| formula | space group | theory | result |
|---|---|---|---|
| magnesium manganese oxide Mg$_{11}$Mn$_2$O$_{13}$ | #71 | HSE06 | unit cell volume 496.1 Å³; number of formula units Z 2 |
| terbium copper sulfide Tb$_4$CuS$_3$ | #65 | r2SCAN | cell volume V (16 atoms) 348.3 Å³ |
| intermetallic La$_3$In | #225 | PBE | unit cell volume 526.1 Å³; number of formula units Z 4 |
| potassium tantalum bismuth oxide K$_2$TaBiO$_6$ | #225 | PBE+U | cell volume (Z = 4) 571.0 Å³; volume per atom 14.28 Å³ |
| AgInSeTe | #24 | PBEsol | cell volume V 480.9 Å³; number of atoms in the cell 16 |
| vacancy-ordered double perovskite Cs$_2$SnCl$_6$ | - | r2SCAN | volume of the conventional unit cell 1144 Å³; number of formula units Z 4; volume per atom 31.77 Å³ |
| Sr2GaTaO6 | Fm-3m | rev-vdW-DF2 | unit-cell volume 499.6 Å³; number of formula units Z 4; volume per atom 12.49 Å³ |
| Ge$_2$SnSi$_3$N$_8$ | #6 | PBEsol | cell volume V (14 atoms) 166.7 Å³ |